Mo<sub>2</sub>FeKO<sub>8</sub> [P-3m1]
functional: r2SCAN+U
electron DOS effective mass: 7.2 m0
CB effective density of states at room temperature: 4.9e+20 per cm³
CB1–CB2 separation within the CBM spin channel: 0.09 eV
m<sub>h</sub>: 5.7 m0
m*<sub>DOS</sub>,h: 9.9 m0
300 K effective density of valence-band states N<sub>V</sub>: 7.8e+20 per cm³

Al<sub>2</sub>Ir<sub>3</sub>V [P4/mmm]
functional: r2SCAN meta-GGA
remark: metallic, and in good metals electrons carry most of the heat
K/G: 1.81
longitudinal elastic wave velocity (v<sub>l</sub>): 5.66 km s⁻¹
shear sound velocity: 3.19 km s⁻¹
average speed of sound: 3.55 km s⁻¹
Debye temperature T<sub>D</sub>: 443 K
lower limit of lattice thermal conductivity: 1.2 W/m-K

AgCu<sub>3</sub> [C2/m]
functional: r2SCAN meta-GGA
real part of the relative permittivity at 633 nm: -12
imaginary dielectric function ε<sub>2</sub>(633 nm): 7.5

Ca2Pt2GaSn3 [Cm]
functional: r2SCAN meta-GGA
average volume per atom: 21.9 A^3/atom

Zr<sub>4</sub>C<sub>3</sub>P [R-3m]
functional: r2SCAN meta-GGA
shortest Zr–C distance: 2.31 Å
shortest Zr–P distance: 2.65 Å

tetragonal silver(II) oxide
functional: r2SCAN + spin-orbit coupling
remark: The undoped crystal's own electrons and holes change the coefficient by 10 μV/K or more up to 10¹⁹ per cm³ at 300 K, up to 10²⁰ at 600 K and up to 10²¹ at 900 K, and the second set's often at heavier doping and lower temperature too. Those values, of which some even have their sign reversed, hang on the gap, and on giving electrons and holes the same relaxation time. r2SCAN usually makes a gap too narrow. HSE06 gives these bands a gap of 0.89 eV
S<sub>a</sub> (undoped, 300 K): 248 uV/K
S<sub>a</sub> (undoped, 600 K): 184 uV/K
S<sub>a</sub> (undoped, 900 K): 160 uV/K
intrinsic Seebeck coefficient along the c axis at room temperature: -406 uV/K
intrinsic Seebeck coefficient along the c axis at 600 K: -241 uV/K
intrinsic Seebeck coefficient along the c axis at 900 K: -164 uV/K

Ga<sub>5</sub>CuSc<sub>6</sub> [Cmmm]
functional: r2SCAN meta-GGA
free-carrier plasma energy without interband screening: 2.87 eV
minimum unscreened plasma energy over polarizations: 2.81 eV
position of the lowest plasmon resonance: 14.07 eV
solar-weighted absorptance of an optically thick sample: 45 %
visible light transmission (VLT) through a 10 nm film: 21 %
hyperbolic bandwidth: 0.00 eV

GaAu<sub>3</sub>Zr<sub>2</sub> [Fmmm]
functional: r2SCAN meta-GGA
product of resistivity and electron mean free path along the least favourable axis: 30.2 ×10⁻¹⁶ Ω m²

(11-20)-oriented GaRhCaSr surface [R3m], 10.6-Å-thick slab
functional: PET-OMAD-S (machine-learned potential)
γ<sub>surf</sub>: 0.71 J m-2

Ca<sub>2</sub>SrTe<sub>3</sub> [Immm], Li dopant on a Ca site (Li<sub>Ca</sub>)
functional: r2SCAN+rVV10 with HSE06 band edges
remark: further charges may be stable
unpaired electron count at charge 0: 1
unpaired electron count at charge -1: 0.00

Au<sub>2</sub>IrLa<sub>8</sub>C [P-1]
functional: r2SCAN meta-GGA
density of states at the Fermi energy including spin-orbit interaction: 0.89 per eV per atom

Zn<sub>3</sub>IrSc<sub>6</sub> [P2<sub>1</sub>/m]
functional: r2SCAN meta-GGA
average volume of scandium atoms by Bader partitioning: 12.8 Å^3
average volume of iridium atoms by Bader partitioning: 33.3 Å^3
average volume of zinc atoms by Bader partitioning: 27.3 Å^3